crystal & symmetry & case & method & remark & result \\
\hline
monoclinic Sc$_{5}$GaN$_{6}$ & C2/m & under biaxial strain of +3% in the (001) plane & DFT-PBEsol & doubtful: two programs disagree under PBEsol & strain energy per atom 27.72 meV per atom \\
trigonal HfZr$_{2}$S$_{2}$Se$_{4}$ & P3m1 & under biaxial strain of -1.5% in the (0001) plane & rVV10 & - & strain energy per atom 4.920 meV per atom; mean biaxial stress (tension positive) -2.157 GPa \\
NbAs2 & C2/m & +1.5% biaxial strain in the (001) plane, other dimensions held & optB86b-vdW & - & strain energy per atom 7.942 meV per atom; mean biaxial stress (tension positive) 4.555 GPa \\
monoclinic Y$_{2}$TeSeF$_{2}$ & C2/m & under biaxial strain of -0.5% in the (010) plane & DFT (LDA) & - & strain energy per atom 0.533 meV per atom; mean biaxial stress (tension positive) -0.803 GPa \\
CaF2-type CoSi$_{2}$ & - & +2% (111) biaxial strain, out-of-plane dimension fixed & GFN1-xTB (tight binding) & - & strain energy per atom 12.56 meV per atom; mean biaxial stress (tension positive) 6.767 GPa \\
LiCdInSe3 & Cm & +2.4% biaxial strain in the (001) plane, other dimensions held & DFT-r2SCAN & - & strain energy per atom 8.141 meV per atom; mean biaxial stress (tension positive) 1.899 GPa \\
rhombohedral Cs$_{3}$K$_{2}$AgSb$_{2}$ & R-3m & under biaxial strain of -1.5% in the (0001) plane & DFT (LDA) & - & strain energy per atom 2.701 meV per atom; mean biaxial stress (tension positive) -0.762 GPa \\
trigonal In$_{2}$AlP$_{2}$As & P3m1 & under biaxial strain of -0.8% in the (0001) plane & GFN1-xTB (tight binding) & - & strain energy per atom 1.104 meV per atom; mean biaxial stress (tension positive) -0.898 GPa \\